Ca<sub>2</sub>HfO<sub>4</sub> (space group Pbam) by DFT (r2SCAN) → cell volume (14 atoms) 183.5 Å³
In<sub>4</sub>P<sub>2</sub>AsSb (space group Cm) by GFN1-xTB (tight binding) → cell volume (16 atoms) 457.8 Å³, volume per atom 28.61 Å³
PbSnZnSe3 (space group I4mm) by DFT (PBEsol) → cell volume 299.8 Å³, number of formula units Z 2, volume per atom 24.98 Å³
Rb<sub>2</sub>CoPd<sub>2</sub>S<sub>4</sub> (space group Fmmm) by r2SCAN+rVV10 → cell volume (36 atoms) 846.0 Å³, volume per atom 23.50 Å³
Zr6InSn (space group P-6m2) by DFT (r2SCAN) → cell volume (Z = 1) 179.0 Å³, volume per atom 22.37 Å³
W<sub>2</sub>RuIr<sub>5</sub> (space group Amm2) by DFT (r2SCAN) → cell volume (16 atoms) 229.6 Å³, volume per atom 14.35 Å³
InGa<sub>2</sub>AlP<sub>4</sub> (space group I-42m) by DFT (r2SCAN) → cell volume 345.1 Å³, number of atoms in the cell 16
Sc<sub>6</sub>Al<sub>2</sub>CO (space group Fm-3m) by DFT (r2SCAN) → cell volume (40 atoms) 697.6 Å³, volume per atom 17.44 Å³
Sc3MgC4 (space group Immm) by DFT (r2SCAN) → cell volume (Z = 2) 193.9 Å³
Ga<sub>2</sub>SeS (space group P6<sub>3</sub>mc) by PBE+D3(BJ) → cell volume 183.9 Å³, number of formula units Z 2
CeNb2VO8 (space group Cmmm) by r2SCAN+U → cell volume 300.5 Å³, number of atoms in the cell 24
γ′-trinickel aluminide (space group Pm-3m) by DFT-LDA (remark: doubtful) → cell volume 42.19 Å³, number of atoms in the cell 4, volume per atom 10.55 Å³